ordered Sn0.25Ge0.375Si0.375 (space group Pm, No. 6) by GGA-PBEsol => mean density of states in a window of roughly ±0.4 eV centred on EF 0.066 states/eV per atom, Hill shear modulus 42.78 GPa, modulus of elasticity (Hill average) 105.7 GPa, VRH Poisson's ratio 0.235, empirical-model Hv 6.460 GPa, polycrystalline longitudinal elastic wave velocity vl 5.172 km s⁻¹
NbIr (space group Pmma, No. 51), Mo-on-Nb substitution (MoNb) (site 2 of 2), 1 in every 12 substituted by OFR2 => mean density of states in a window of roughly ±0.4 eV centred on EF 0.825 states/eV per atom